Simulation summary

HSE06 predicts that MgCdHg₂Te₄ in No. 25 has a cell volume V of 279.5 Å³, a number of formula units Z of 1 and a volume per atom of 34.93 Å³.
vdW-DF3-opt2 predicts that Sr₃Cu₂Sc₂O₅S₂ in No. 139 has a cell volume V of 425.0 Å³ and a number of atoms in the cell of 28.
r2SCAN gives Nd₂NiCoO₆ in No. 14 a cell volume V of 222.6 Å³ and a number of formula units Z of 2.
r2SCAN predicts that V₃O₇ in No. 8 has a cell volume V of 440.8 Å³ and a number of formula units Z of 4.
LDA gives MgCN2 in C2/m a cell volume V of 85.02 Å³ and a number of formula units Z of 2.
AM05 predicts that BaCaO₂ in No. 166 has a cell volume V (hexagonal axes) of 301.8 Å³, a number of formula units Z of 3 and a volume per atom of 25.15 Å³.
rev-vdW-DF2 predicts that WMoSTe₃ in No. 6 has a cell volume V of 143.4 Å³ and a number of atoms in the cell of 6.
EAM (force field) predicts that Ti₂Co₃NiAl₁₀ in No. 38 (remark: doubtful: it relaxed to a cell whose proportions differ from the given one's by over 8%) has a cell volume V (Z = 2) of 492.2 Å³.
SevenNet-0 (machine-learned potential) gives ZrNb₂Al₄ in No. 139 a cell volume V (Z = 2) of 252.1 Å³.
HSE06 predicts that ScZrTiNbC₄ in No. 74 has a cell volume V (Z = 4) of 368.5 Å³.
r²SCAN+U gives Mn₂O₃ in No. 148 a cell volume V (hexagonal axes, 240 atoms) of 2405 Å³.
PBE predicts that Hf4ZnSi in I422 has a cell volume V of 230.2 Å³ and a number of atoms in the cell of 12.
HSE06 predicts that buetschliite (K₂Ca(CO₃)₂) has a cell volume V (hexagonal axes, Z = 3) of 463.3 Å³.
r2SCAN gives Ba₂Fe₂P₂N in No. 12 a cell volume V of 289.0 Å³, a number of formula units Z of 2 and a volume per atom of 20.64 Å³.
r2SCAN predicts that Ti5Al2 in C2/m has a cell volume V (Z = 2) of 232.1 Å³.
PBEsol gives CsZr₈W₄₄Bi₈ in No. 123 a cell volume V (Z = 1) of 1233 Å³ and a volume per atom of 20.22 Å³.